Calculated properties

KSbP2Se6 (space group P21) / r2SCAN+rVV10 / theoretical minimum vertical band gap in the presence of SOC: 2.06 eV
lithium potassium tungstate (space group Cc) / DFT-r2SCAN / theoretical minimum vertical band gap in the presence of SOC: 5.76 eV